First-principles data

Crystal	Space group	System	Functional	Mobility of holes at 300 K by AMSET [cm²/(V s)]	Seebeck coefficient with 10¹⁹ holes per cm³ at 300 K by AMSET [μV/K]	Peak power factor with holes at 300 K by AMSET [μW/(cm K²)]
Nb3 O6 Ti1	R-3	temperature: 300, carriers: holes, doping: 19	AMSET in r2SCAN with spin-orbit coupling	11.95	419	16.9